DFT results

KAs2O3Cl (R3m) was studied in r2SCAN+rVV10, where its net magnetic moment per f.u. equals 0.00 Bohr magnetons.

Within HSEsol, K2HgSnTe4 (I-42m) is found to have a total magnetic moment of 0.00 μB/formula unit.

Hf3B (P-3m1) was studied in DFT-r2SCAN, where its net moment equals 0.00 μB/formula unit.

Within HSE06+D3(BJ), ScTiO3 (R-3c) (remark: another spin order may be lower) is found to have a magnetic moment of 1.0 μB/formula unit.

Within DFT-PBEsol, Sc2TlC (R3m) is found to have a total spin moment of 0.00 μB per formula unit.

Within HSEsol, AgAu2Sc2InO6 (C2/m) is found to have a net moment of 0.00 μB/formula unit.

Sr2Zn5Al5 (Pmmm) was studied in DFT-r2SCAN, where its magnetic moment equals 0.00 μB/formula unit.

Cs2CoS2 (Ibam) was studied in DFT-PBE (remark: other calculations of this phase find no net moment), where its total magnetic moment equals 3.0 μB per formula unit.

Within DFT-r2SCAN, Th3B2N3 (Cmmm) is found to have a net magnetic moment of 0.00 μB per formula unit.

CsCl-type TiCo was studied in DFT-r2SCAN, where its total spin moment equals 0.89 μB/formula unit.

Rh2CoAl3 (P4/mmm) was studied in DFT-PBEsol, where its net moment equals 0.24 μB/formula unit.

Within DFT-PBE, LaCo4Ni (P-6m2) is found to have a net moment per formula unit of 5.84 μB.

Within r2SCAN-L, Co3Pt7 (C2/m) is found to have a net moment per formula unit of 7.97 μB.

LaAlBr6 (C2/c) was studied in DFT-r2SCAN, where its total magnetic moment equals 0.00 μB per formula unit.

Sc2FeCoO6 (R3) was studied in DFT-PBEsol (remark: other calculations of this phase find no net moment), where its total spin moment per formula unit equals 5.0 μB.

KCrTe3 (Cmcm) was studied in r2SCAN+rVV10 (remark: the magnetic order is undecided), where its magnetic moment equals 2.9 μB per formula unit.

Within DFT-r2SCAN, Ta3MoC4 (P3m1) is found to have a magnetic moment per formula unit of 0.00 μB.

Within r2SCAN+rVV10, Ir3Ge2Te (P21/m) is found to have a total magnetic moment of 0.00 μB per formula unit.

Within DFT-PBEsol, NbCoGa2 (P4/mmm) is found to have a magnetic moment of 0.28 μB per formula unit.

thortveitite-type cadmium pyrovanadate was studied in r2SCAN+U, where its total spin moment equals 0.00 μB per formula unit.

MnCr3Pt12 (Im-3m) was studied in DFT-r2SCAN (remark: another spin order may be lower), where its total magnetic moment equals 13.06 μB/formula unit.

Ti2(CN2)N2 (Immm) was studied in r2SCAN+rVV10, where its total magnetic moment per formula unit equals 0.00 μB.

GdPd5Ag2 (Immm) was studied in DFT-r2SCAN (remark: the magnetic order is undecided), where its total magnetic moment equals 0.00 μB per formula unit.

Within DFT-r2SCAN, Cu16Be3Al2 (Fm-3m) is found to have a magnetic moment of 0.00 μB per formula unit.